DFT results

| formula | space group | functional | result |
|---|---|---|---|
| Zr3RhIrIn3 | P-6 | r²SCAN | shortest Zr–Ir bond length 2.77 Å; shortest Zr–Rh bond length 2.79 Å; shortest Rh–In bond length 2.93 Å |
| BrCl4In | C2/c | r2SCAN+rVV10 | shortest Br–Cl bond length 2.40 Å; shortest In–Cl bond length 2.52 Å |
| Ag3Au4Mg | I4/mmm | r²SCAN | shortest Ag–Au bond length 2.87 Å; shortest Mg–Au bond length 2.87 Å; Ag–Ag nearest-neighbor distance 2.91 Å |
| Ag3Ca2Rh | R-3m | r²SCAN | Ag–Ag nearest-neighbor distance 2.75 Å; shortest Rh–Ag bond length 2.82 Å; shortest Ca–Rh bond length 3.22 Å |